Simulation summary

At the HISS level, Cd1 Mg1 S1 Se2 Zn1 [P1] shows a volume of the conventional unit cell of 293.9 Å³ and a number of atoms in the cell of 12.

At the r2SCAN level, LiRhPdSb [P4/nmm] shows a volume of the conventional unit cell of 121.4 Å³ and a number of atoms in the cell of 8.